First-principles data

Compound, Symmetry, Functional, Result
N4TiW3, #221, DFT (r2SCAN), "ħω_p (intraband, unscreened) 8.62 eV; lowest plasmon energy 17.62 eV; plasmonic quality factor −ε1/ε2 at 633 nm 3.9; solar energy absorption of an opaque layer 10 %; fraction of daylight transmitted by a 10-nm-thick film 25 %; average interband ε₂ between 800 and 2500 nm 54"
Ca3Pd4Sc, #123, DFT (r2SCAN), "ħω_p (intraband, unscreened) 4.68 eV; lowest principal unscreened plasma frequency 4.38 eV; lowest plasmon energy 9.96 eV; plasmonic quality factor −ε1/ε2 at 633 nm 1.2; solar energy absorption of an opaque layer 32 %; fraction of daylight transmitted by a 10-nm-thick film 49 %"
Y2AgAu2, P4/mbm, DFT (r2SCAN), "ħω_p (intraband, unscreened) 4.28 eV; lowest principal unscreened plasma frequency 4.16 eV; lowest plasmon energy 11.15 eV; plasmonic quality factor −ε1/ε2 at 633 nm 0.88; solar energy absorption of an opaque layer 37 %; fraction of daylight transmitted by a 10-nm-thick film 45 %"
Ca2Sn2Zn, #12, DFT (r2SCAN), "ħω_p (intraband, unscreened) 1.80 eV; lowest principal unscreened plasma frequency 1.45 eV; lowest plasmon energy 12.64 eV; solar energy absorption of an opaque layer 49 %; fraction of daylight transmitted by a 10-nm-thick film 18 %; hyperbolic spectral bandwidth Δ(ħω) 0.00 eV"
AlGe2In3La3, #189, DFT (r2SCAN), "ħω_p (intraband, unscreened) 1.97 eV; lowest principal unscreened plasma frequency 1.84 eV; lowest plasmon energy 13.09 eV; solar energy absorption of an opaque layer 39 %; fraction of daylight transmitted by a 10-nm-thick film 17 %; hyperbolic spectral bandwidth Δ(ħω) 0.00 eV"
CTa2Te2, #166, r2SCAN+rVV10, "ħω_p (intraband, unscreened) 2.56 eV; lowest principal unscreened plasma frequency 0.76 eV; lowest plasmon energy 20.07 eV; solar energy absorption of an opaque layer 52 %; fraction of daylight transmitted by a 10-nm-thick film 42 %; hyperbolic spectral bandwidth Δ(ħω) 0.00 eV"
C2Cr3, #62, DFT (r2SCAN), "ħω_p (intraband, unscreened) 2.48 eV; lowest principal unscreened plasma frequency 1.28 eV; lowest plasmon energy 12.13 eV; solar energy absorption of an opaque layer 42 %; fraction of daylight transmitted by a 10-nm-thick film 15 %; hyperbolic spectral bandwidth Δ(ħω) 0.00 eV"
CNb2Se2, #166, r2SCAN+rVV10, "ħω_p (intraband, unscreened) 3.17 eV; lowest principal unscreened plasma frequency 1.30 eV; lowest plasmon energy 21.48 eV; solar energy absorption of an opaque layer 53 %; fraction of daylight transmitted by a 10-nm-thick film 37 %; hyperbolic spectral bandwidth Δ(ħω) 0.00 eV"
Hf4Ni3Pd, #25, DFT (r2SCAN), "ħω_p (intraband, unscreened) 3.53 eV; lowest principal unscreened plasma frequency 3.29 eV; lowest plasmon energy 14.80 eV; plasmonic quality factor −ε1/ε2 at 633 nm 0.00; solar energy absorption of an opaque layer 41 %; fraction of daylight transmitted by a 10-nm-thick film 25 %"
CaCuGa, #62, DFT (r2SCAN), "ħω_p (intraband, unscreened) 4.15 eV; lowest principal unscreened plasma frequency 3.50 eV; lowest plasmon energy 12.57 eV; plasmonic quality factor −ε1/ε2 at 633 nm 0.24; solar energy absorption of an opaque layer 36 %; fraction of daylight transmitted by a 10-nm-thick film 26 %"
Y2In5Sn, Pbam, DFT (r2SCAN), "ħω_p (intraband, unscreened) 5.36 eV; lowest principal unscreened plasma frequency 5.12 eV; lowest plasmon energy 12.37 eV; plasmonic quality factor −ε1/ε2 at 633 nm 0.66; solar energy absorption of an opaque layer 27 %; fraction of daylight transmitted by a 10-nm-thick film 18 %"
Mo5NbW4, #123, DFT (r2SCAN), "ħω_p (intraband, unscreened) 6.84 eV; lowest principal unscreened plasma frequency 6.16 eV; lowest plasmon energy 11.95 eV; plasmonic quality factor −ε1/ε2 at 633 nm 0.05; solar energy absorption of an opaque layer 36 %; fraction of daylight transmitted by a 10-nm-thick film 18 %"
Al4NiSr, #51, DFT (r2SCAN), "ħω_p (intraband, unscreened) 3.29 eV; lowest principal unscreened plasma frequency 2.91 eV; lowest plasmon energy 13.73 eV; solar energy absorption of an opaque layer 42 %; fraction of daylight transmitted by a 10-nm-thick film 16 %; hyperbolic spectral bandwidth Δ(ħω) 0.00 eV"
LaCu4Si2, Cmmm, DFT (r2SCAN), "ħω_p (intraband, unscreened) 5.73 eV; lowest principal unscreened plasma frequency 5.22 eV; lowest plasmon energy 14.66 eV; solar energy absorption of an opaque layer 40 %; fraction of daylight transmitted by a 10-nm-thick film 30 %; hyperbolic spectral bandwidth Δ(ħω) 0.00 eV"
ZrNbAl4, F-43m, DFT (r2SCAN), "ħω_p (intraband, unscreened) 3.96 eV; lowest plasmon energy 17.10 eV; solar energy absorption of an opaque layer 45 %; fraction of daylight transmitted by a 10-nm-thick film 20 %; average interband ε₂ between 800 and 2500 nm 34"
MgY6Zn, #139, DFT (r2SCAN), "ħω_p (intraband, unscreened) 2.34 eV; lowest principal unscreened plasma frequency 0.98 eV; lowest plasmon energy 12.24 eV; plasmonic quality factor −ε1/ε2 at 633 nm 0.15; solar energy absorption of an opaque layer 45 %; fraction of daylight transmitted by a 10-nm-thick film 33 %"
Al2Pt3Ta, #123, DFT (r2SCAN), "ħω_p (intraband, unscreened) 5.74 eV; lowest plasmon energy 18.70 eV; plasmonic quality factor −ε1/ε2 at 633 nm 0.22; solar energy absorption of an opaque layer 40 %; fraction of daylight transmitted by a 10-nm-thick film 30 %; hyperbolic spectral bandwidth Δ(ħω) 0.00 eV"
As2CrMn, #164, DFT (r2SCAN), "ħω_p (intraband, unscreened) 4.42 eV; lowest plasmon energy 18.71 eV; solar energy absorption of an opaque layer 48 %; fraction of daylight transmitted by a 10-nm-thick film 32 %; hyperbolic spectral bandwidth Δ(ħω) 0.00 eV; average interband ε₂ between 800 and 2500 nm 22"
Ag2Sn2Sr, #139, DFT (r2SCAN), "ħω_p (intraband, unscreened) 6.53 eV; lowest principal unscreened plasma frequency 4.84 eV; lowest plasmon energy 11.65 eV; plasmonic quality factor −ε1/ε2 at 633 nm 2.0; solar energy absorption of an opaque layer 30 %; fraction of daylight transmitted by a 10-nm-thick film 56 %"
RuIr5, Cmmm, DFT (r2SCAN), "ħω_p (intraband, unscreened) 9.35 eV; lowest principal unscreened plasma frequency 8.70 eV; lowest plasmon energy 20.12 eV; plasmonic quality factor −ε1/ε2 at 633 nm 0.59; solar energy absorption of an opaque layer 20 %; fraction of daylight transmitted by a 10-nm-thick film 9 %"
Ag5Ca6Ga, #65, DFT (r2SCAN), "ħω_p (intraband, unscreened) 4.51 eV; lowest principal unscreened plasma frequency 4.04 eV; lowest plasmon energy 7.08 eV; plasmonic quality factor −ε1/ε2 at 633 nm 1.3; solar energy absorption of an opaque layer 29 %; fraction of daylight transmitted by a 10-nm-thick film 54 %"
Na3Cu4S4, Pbam, DFT (r2SCAN), "ħω_p (intraband, unscreened) 2.03 eV; lowest principal unscreened plasma frequency 0.25 eV; lowest plasmon energy 1.62 eV; energy width of the transparent range above the plasmon 0.00 eV; solar energy absorption of an opaque layer 75 %; fraction of daylight transmitted by a 10-nm-thick film 80 %"
B3IrRh3, #148, DFT (r2SCAN), "ħω_p (intraband, unscreened) 3.57 eV; lowest principal unscreened plasma frequency 3.17 eV; solar energy absorption of an opaque layer 43 %; fraction of daylight transmitted by a 10-nm-thick film 28 %; hyperbolic spectral bandwidth Δ(ħω) 0.00 eV; average interband ε₂ between 800 and 2500 nm 40"
Ni9ScTi2, #123, DFT (r2SCAN), "ħω_p (intraband, unscreened) 3.04 eV; lowest plasmon energy 11.03 eV; solar energy absorption of an opaque layer 38 %; fraction of daylight transmitted by a 10-nm-thick film 10 %; hyperbolic spectral bandwidth Δ(ħω) 0.00 eV; average interband ε₂ between 800 and 2500 nm 27"